Simulation summary

Ti3Se (Cmcm) | PBEsol | volume of the conventional unit cell 252.9 Å³ | number of atoms in the cell 16
W$_2$FeNiB$_2$ (Pmn2$_1$) | r2SCAN | unit cell volume (Z = 2) 123.7 Å³ | volume per atom 10.31 Å³
HfNiZn (P$\bar{6}$2m) | PBE | cell volume 139.0 Å³ | number of formula units Z 3
NbBe$_3$ (R$\bar{3}$m) | r2SCAN | volume of the unit cell (hexagonal axes) 378.4 Å³ | number of formula units Z 9
Fe2AlSi (P4/mmm) | MACE-MPA-0 (machine-learned potential) | volume of the unit cell (Z = 1) 43.41 Å³
LaCuPI (R$\bar{3}$m) | r²SCAN+rVV10 | cell volume (hexagonal axes) 632.6 Å³ | number of atoms in the cell 24
Mn3Co4Ga (P4/mmm) | PET-OMat-S (machine-learned potential) | unit cell volume 92.60 Å³ | number of formula units Z 1
AlSCl (R3m) | PET-MAD-S 1.6+D3(BJ) (machine-learned potential) | volume of the unit cell (hexagonal axes, Z = 3) 207.1 Å³ | volume per atom 23.02 Å³
NaTaO2 (P-6m2) | r²SCAN+rVV10 | unit-cell volume (4 atoms) 43.12 Å³
ScTi$_7$O$_{12}$ (Pca2$_1$) | r2SCAN | volume of the unit cell (80 atoms) 859.2 Å³
Co2IrGe3As3 (Pc) | r2SCAN | unit cell volume 286.7 Å³ | number of atoms in the cell 18 | volume per atom 15.93 Å³
Ta$_2$Ti$_3$C$_2$N$_3$ (P3m1) | r2SCAN | volume of the conventional unit cell (Z = 1) 105.5 Å³